Computed values

Au2Mg3Ru (space group P4/mmm); PBEsol+DMFT; largest lasting moment of a d shell in the paramagnet: 0.165 μB; largest instantaneous moment of a d shell: 1.308 μB; mass enhancement of the quasiparticles: 1.186
CoYZn4 (space group F-43m); PBEsol+DMFT; largest lasting moment of a d shell in the paramagnet: 0.082 μB; largest instantaneous moment of a d shell: 1.423 μB
Ge2LaMnPd (space group I-4m2), neutral palladium vacancy defect, 25-atom supercell; PBEsol+DMFT; largest lasting moment of a d shell in the paramagnet: 3.525 μB; largest instantaneous moment of a d shell: 3.675 μB
GaMnPd2 (space group Fm-3m), cell parameters taken from Co2MnGa; PBEsol+DMFT; largest lasting moment of a d shell in the paramagnet: 3.481 μB; largest instantaneous moment of a d shell: 3.632 μB
Fe2Mn (space group C2/m), -1.5% [010] uniaxial strain; PBEsol+DMFT; largest lasting moment of a d shell in the paramagnet: 0.768 μB; largest instantaneous moment of a d shell: 2.198 μB; mass enhancement of the quasiparticles: 1.972
RhV7 (space group I4/mmm); PBEsol+DMFT; largest lasting moment of a d shell in the paramagnet: 0.292 μB; largest instantaneous moment of a d shell: 1.914 μB; mass enhancement of the quasiparticles: 1.278
MoW3Se7Te (space group P3m1); PBEsol+DMFT; largest lasting moment of a d shell in the paramagnet: 0.065 μB; largest instantaneous moment of a d shell: 1.765 μB
Cu3NiPdSc (space group R3m); PBEsol+DMFT; largest lasting moment of a d shell in the paramagnet: 0.053 μB; largest instantaneous moment of a d shell: 0.973 μB; mass enhancement of the quasiparticles: 1.126
La4O8Pd3 (space group I4/mmm); PBEsol+DMFT; largest lasting moment of a d shell in the paramagnet: 0.229 μB; largest instantaneous moment of a d shell: 0.947 μB; mass enhancement of the quasiparticles: 1.817
D019 Co3W, silver-for-tungsten substitution, 1 out of 6; PBEsol+DMFT; largest lasting moment of a d shell in the paramagnet: 0.398 μB; largest instantaneous moment of a d shell: 1.504 μB
MnP-type PdSi (space group Pnma), at 3 GPa; PBEsol+DMFT; largest lasting moment of a d shell in the paramagnet: 0.000 μB; largest instantaneous moment of a d shell: 0.779 μB; mass enhancement of the quasiparticles: 1.012
CoInPt6 (space group P4/mmm), +1% (001) biaxial strain; PBEsol+DMFT (remark: not the ground state); largest lasting moment of a d shell in the paramagnet: 1.668 μB; largest instantaneous moment of a d shell: 1.914 μB
Ni2B (space group I4/mcm), -2.4% uniaxial strain along [001]; PBEsol+DMFT; largest lasting moment of a d shell in the paramagnet: 0.082 μB; largest instantaneous moment of a d shell: 1.039 μB; mass enhancement of the quasiparticles: 1.370
Al2NbTi (space group P4/mmm), neutral antisite titanium on the aluminum sublattice, 32-atom supercell; PBEsol+DMFT; largest lasting moment of a d shell in the paramagnet: 0.207 μB; largest instantaneous moment of a d shell: 1.728 μB
NiPt (space group P2/m), +1% [001] uniaxial strain; PBEsol+DMFT; largest lasting moment of a d shell in the paramagnet: 0.392 μB; largest instantaneous moment of a d shell: 1.065 μB; mass enhancement of the quasiparticles: 1.735
GaNi8 (space group I4/mmm); PBEsol+DMFT; largest lasting moment of a d shell in the paramagnet: 0.250 μB; largest instantaneous moment of a d shell: 1.030 μB; mass enhancement of the quasiparticles: 2.012
B2 AlFe, osmium-for-iron substitution, 1 out of 16; PBEsol+DMFT; largest lasting moment of a d shell in the paramagnet: 0.700 μB; largest instantaneous moment of a d shell: 1.775 μB
RuFeIr6 (space group P4/mmm); PBEsol+DMFT; largest lasting moment of a d shell in the paramagnet: 1.157 μB; largest instantaneous moment of a d shell: 2.148 μB; mass enhancement of the quasiparticles: 1.449
Co5Ir2(001) (space group C2/m), 11.2 Å thick film; PBEsol+DMFT; largest lasting moment of a d shell in the paramagnet: 1.146 μB; largest instantaneous moment of a d shell: 1.772 μB; mass enhancement of the quasiparticles: 2.112
C2MnO6Pb (space group R-3m); PBEsol+DMFT; largest lasting moment of a d shell in the paramagnet: 4.822 μB; largest instantaneous moment of a d shell: 4.840 μB
CoPd2 (space group Pnma); PBEsol+DMFT; largest lasting moment of a d shell in the paramagnet: 1.855 μB; largest instantaneous moment of a d shell: 1.981 μB
Hf5Ti2C7 (space group C2/m), neutral Hf vacancy (site 1 of 3), 42-atom cell; PBEsol+DMFT; largest lasting moment of a d shell in the paramagnet: 0.059 μB; largest instantaneous moment of a d shell: 1.470 μB
ordered TiGe0.5Si1.5 (space group P4/mmm), cell parameters taken from W2GeSi3; PBEsol+DMFT; largest lasting moment of a d shell in the paramagnet: 0.195 μB; largest instantaneous moment of a d shell: 1.649 μB; mass enhancement of the quasiparticles: 1.120
FeLiO2 (space group Cmcm); PBEsol+DMFT; largest lasting moment of a d shell in the paramagnet: 4.704 μB; largest instantaneous moment of a d shell: 4.730 μB
KCrS2 (space group P-3m1), (10-10) surface, 6.2 Å film; PBEsol+DMFT; largest lasting moment of a d shell in the paramagnet: 3.102 μB; largest instantaneous moment of a d shell: 3.315 μB
C14H8Fe2N6O4S4 (space group P-1), under 4 GPa; PBEsol+DMFT; largest lasting moment of a d shell in the paramagnet: 1.228 μB; largest instantaneous moment of a d shell: 2.019 μB
MoPt3 (space group Pmmm); PBEsol+DMFT; largest lasting moment of a d shell in the paramagnet: 0.172 μB; largest instantaneous moment of a d shell: 1.784 μB; mass enhancement of the quasiparticles: 1.073
Cu2O4Si (space group I-42d), -0.8% (001) biaxial strain; PBEsol+DMFT; largest lasting moment of a d shell in the paramagnet: 0.956 μB; largest instantaneous moment of a d shell: 0.980 μB
Ba2IrCuO6 (space group I4/m), +3% biaxial strain in the (100) plane; PBEsol+DMFT; largest lasting moment of a d shell in the paramagnet: 0.795 μB; largest instantaneous moment of a d shell: 0.944 μB
Pd2Tl3 (space group P-3m1); PBEsol+DMFT; largest lasting moment of a d shell in the paramagnet: 0.006 μB; largest instantaneous moment of a d shell: 0.671 μB; mass enhancement of the quasiparticles: 1.011
γ'-MoC (space group P63/mmc); PBEsol+DMFT; largest lasting moment of a d shell in the paramagnet: 0.116 μB; largest instantaneous moment of a d shell: 1.727 μB; mass enhancement of the quasiparticles: 1.092
LaRhAsO (space group P4/nmm), neutral La vacancy, 32-atom cell; PBEsol+DMFT; largest lasting moment of a d shell in the paramagnet: 0.107 μB; largest instantaneous moment of a d shell: 1.223 μB